HSE06 + SOC run on GaAl₃Sb₄ in No. 215, hole-type charge carriers finished: Seebeck coefficient at 300 K (doping 1e+18 per cm³) = 420 μV/K, Seebeck coefficient at 300 K (doping 1e+19 per cm³) = 229 μV/K, Seebeck coefficient at 300 K (doping 1e+20 per cm³) = 82 μV/K, Seebeck coefficient at 300 K (doping 1e+21 per cm³) = 25 μV/K
HSE06 + SOC run on LaAg(CO3)2 in C2/c, electrons finished: Seebeck coefficient at 300 K (doping 1e+18 per cm³) = -470 μV/K, Seebeck coefficient at 300 K (doping 1e+19 per cm³) = -275 μV/K, Seebeck coefficient at 300 K (doping 1e+20 per cm³) = -108 μV/K, Seebeck coefficient at 300 K (doping 1e+21 per cm³) = -23 μV/K
r²SCAN + SOC run on SrAl₂S₄ in No. 70, hole-type charge carriers finished: Seebeck coefficient at 300 K (doping 1e+18 per cm³) = 609 μV/K, Seebeck coefficient at 300 K (doping 1e+19 per cm³) = 412 μV/K, Seebeck coefficient at 300 K (doping 1e+20 per cm³) = 223 μV/K, Seebeck coefficient at 300 K (doping 1e+21 per cm³) = 63 μV/K
r²SCAN + SOC run on Zr₂Ni₂GaSb in No. 122, negative charge carriers (e⁻) (remark: The undoped crystal's own electrons and holes change the coefficient by 10 μV/K or more up to 10¹⁸ per cm³ at 600 K and up to 10¹⁹ at 900 K, and the second set's often at heavier doping and lower temperature too. Those values hang on the gap, and on giving electrons and holes the same relaxation time. HSE06 gives these bands a gap of 0.71 eV) finished: Seebeck coefficient at 300 K (doping 1e+18 per cm³) = -576 μV/K, Seebeck coefficient at 300 K (doping 1e+19 per cm³) = -379 μV/K, Seebeck coefficient at 300 K (doping 1e+20 per cm³) = -192 μV/K, Seebeck coefficient at 300 K (doping 1e+21 per cm³) = -51 μV/K